Computed values

Calculations on Pt9AuSn2 intermetallic (P4/mmm, #123) with r2SCAN meta-GGA yield a ρλ along the worst axis of 15.7 ×10⁻¹⁶ Ω m². With r2SCAN meta-GGA, we obtain for the zirconium aluminum nitride Zr6AlN (R-3, #148) a ρλ along the worst axis of 21.6 ×10⁻¹⁶ Ω m². Calculations on Mg2RuIn intermetallic (Immm, #71) with r2SCAN meta-GGA yield a ρλ along the worst axis of 45.9 ×10⁻¹⁶ Ω m². With r2SCAN meta-GGA, we obtain for the titanium niobium nitride Ti3NbN (C2/m, #12) a ρλ along the worst axis of 18.4 ×10⁻¹⁶ Ω m². Calculations on Hf3TaAl8 intermetallic (R3m, #160) with r2SCAN meta-GGA yield a ρλ along the worst axis of 18.9 ×10⁻¹⁶ Ω m². With r2SCAN+U+rVV10, we obtain for the lithium manganese bromide LiMn5Br12 (C2/m, #12) a ρλ along the worst axis of 534 ×10⁻¹⁶ Ω m² and a transport spin polarization of 100 %. Calculations on PuZnPN (R-3m, #166) with r2SCAN meta-GGA yield a ρλ along the worst axis of 110 ×10⁻¹⁶ Ω m² and a transport spin polarization of 100 %. Calculations on Hf2TaAu intermetallic (P4/mmm, #123) with r2SCAN meta-GGA yield a ρλ along the worst axis of 16.1 ×10⁻¹⁶ Ω m². Calculations on Mg2Au3Al2 intermetallic (C2/m, #12) with r2SCAN meta-GGA yield a ρλ along the worst axis of 11.5 ×10⁻¹⁶ Ω m². With r2SCAN meta-GGA, we obtain for HfPd6Au5 intermetallic (Cmmm, #65) a ρλ along the worst axis of 16.2 ×10⁻¹⁶ Ω m². With r2SCAN+rVV10, we obtain for Ta2TeSe2 (C2/m, #12) a ρλ along the worst axis of 83.1 ×10⁻¹⁶ Ω m². With r2SCAN meta-GGA, we obtain for Sc2TaPd9 intermetallic (P4/mmm, #123) a ρλ along the worst axis of 32.6 ×10⁻¹⁶ Ω m². Calculations on Sc10Si3Sb3 (P-62m) with r2SCAN meta-GGA yield a ρλ along the worst axis of 25.7 ×10⁻¹⁶ Ω m². Calculations on V2Co9Pd intermetallic (P4/mmm, #123) with r2SCAN meta-GGA yield a ρλ along the worst axis of 15.2 ×10⁻¹⁶ Ω m² and a transport spin polarization of -25 %. Calculations on Hf5Ga6 (Cmmm) with r2SCAN meta-GGA yield a ρλ along the worst axis of 31.4 ×10⁻¹⁶ Ω m². With r2SCAN meta-GGA, we obtain for HfCu2Au8 intermetallic (C2/m, #12) a ρλ along the worst axis of 24.9 ×10⁻¹⁶ Ω m².